DFT results

Within MACE-MPA-0 (machine-learned potential), ZnAu<sub>2</sub>SiSe<sub>2</sub>S<sub>2</sub> (space group C2) (remark: doubtful: it relaxed to a cell whose proportions differ from the given one's by over 8%; without LO-TO splitting) is found to have a highest zone-center phonon frequency of 462 cm-1.
Within DFT (PBEsol), Sn2PbCdSe4 (space group Cmmm) (remark: without LO-TO splitting) is found to have a highest zone-center phonon frequency of 147 cm-1.
BaSr2Ga4O9 (space group R32) was studied in MACE-MPA-0+D3(BJ) (machine-learned potential) (remark: without LO-TO splitting), where its highest zone-center phonon frequency equals 698 cm-1.
Within r2SCAN+D3(BJ), O1-nickel(IV) oxide (space group P-3m1) (remark: without LO-TO splitting) is found to have a highest zone-center phonon frequency of 683 cm-1.